Computed values

1. InAl$_{2}$Y$_{3}$N$_{6}$ (C2/m), on the lattice of Y3Sc2InN6: HSE06 calculated smallest direct gap 2.298 eV